hexagonal Ta3GeC2 [P6_3/mmc] by r2SCAN → principal component of the electric field gradient at the germanium site -14.8 ×10²¹ V/m², η of the EFG at Ge 0.00, Ge quadrupolar coupling constant CQ (absolute value) 70.0 MHz, maximum germanium nuclear quadrupole resonance (NQR) frequency 11.7 MHz, principal component of the electric field gradient at the carbon site -0.01 ×10²¹ V/m²
Ag2BaSnSe4(001) [I222]/Ca2Ta2O7(100) [Fd-3m] stack by r2SCAN+rVV10 with HSE06 band edges → ΔEv (Ag2BaSnSe4 relative to Ca2Ta2O7) 2.00 eV, ΔEc (Ag2BaSnSe4 relative to Ca2Ta2O7) -0.84 eV
triclinic Na2W4O13 (sodium tungsten oxide) [P-1] by r2SCAN → density ρ 6.72 g/cc, E_coh 5.99 eV/atom
triclinic SrBa3Si8O8N8 [P1] by r2SCAN → highest polar LO phonon frequency 1088 1/cm
monoclinic Ga2InAl3As2P4 [C2] by PBEsol → mean high-frequency relative permittivity 10.10, zero-frequency electronic refractive index (directional average) 3.177
Ti2InN [P63/mmc] by the RPA on formation and cohesion (on r2SCAN's orbitals) (remark: from hcp Ti and fcc In) → E_f (RPA) -1.09 eV/atom
LaCeH2Cl4 [P-6m2] by r2SCAN+rVV10 → average Bader charge of La 2.00 e, average Bader charge of Ce 1.98 e, average Bader charge of H -0.58 e, average Bader charge of Cl -0.70 e
C10H10AuCl5N2 [Ibam] by HSE06 → calculated electronic band gap 2.73 eV
B2PAs [P3m1] by GFN1-xTB (tight binding) → volume 12.5 Å³ per atom
Hf5PbSe8 [C2/m], -1% biaxial strain in the (100) plane by r2SCAN+rVV10 → a-axis length 28.55 angstrom, lattice constant b 3.577 angstrom, c lattice constant 6.289 angstrom, density ρ 8.988 g/cc, nearest-neighbor distance averaged over all atoms 2.692 angstrom, d_min(Se–first shell) 2.616 angstrom
ScInTeO6 [P321], partner: Ag(001) by r2SCAN → r2SCAN work of adhesion to Ag(001) 1.04 J/m^2, wetting ratio Wad/2γ with Ag(001) (r²SCAN) 0.52, r2SCAN interface energy with Ag(001) 1.45 J/m^2
C8H9BrF3NO [P1] by r2SCAN+rVV10 → energy above the ground-state hull 280 meV per atom, E_coh 4.58 eV/atom, density ρ 1.97 g/cc
perovskite InLaO3, at 600 K by r2SCAN → phonon thermal conductivity along the a axis 2.2 W/(m K), lattice thermal conductivity κl in the b direction 2.1 W/(m K), lattice thermal conductivity along [001] 2.2 W/(m K)
Sr(001) on Mo-ended MoC(0001) (tungsten carbide structure) by r2SCAN+rVV10 → ideal work of separation 1.63 J/m^2, work of adhesion (limited to the metal's work of cohesion) 0.84 J/m^2, equilibrium wetting angle θeq 0 deg, interfacial distance 2.92 angstrom
amorphous Ta0.89Al0.06Zr0.05O2.42 by r2SCAN+rVV10 (remark: a learned potential made the glass) → density ρ 7.41 g/cc
full-Heusler FeCo2Si by r2SCAN → average linear coefficient of thermal expansion (CTE) at 100 K 3.4 ppm/°C, average linear coefficient of thermal expansion (CTE) at 200 K 6.9 ppm/°C, average linear coefficient of thermal expansion (CTE) at room temperature 8.1 ppm/°C, average linear coefficient of thermal expansion (CTE) at 400 K 8.6 ppm/°C, average linear coefficient of thermal expansion (CTE) at 500 K 8.8 ppm/°C, average linear coefficient of thermal expansion (CTE) at 700 K 8.9 ppm/°C